DFT results

When non-crystalline Sb43S57 is calculated with r2SCAN+rVV10 (remark: a learned potential made the glass; its conductivities tend to be high), the Cahill-Pohl minimum thermal conductivity at 300 K is 0.31 W/(m K), the Cahill-Pohl minimum thermal conductivity at high temperature is 0.31 W/(m K), the longitudinal speed of sound is 2.47 km/s and the transverse speed of sound is 1.35 km/s.

We ran HSE06 hybrid DFT on a fluorine-on-oxygen substitution in zircon-type HfSiO4 and found that its transition level above valence band (+1/-1) is 5.43 eV and its transition level below conduction band (+1/-1) is 1.81 eV.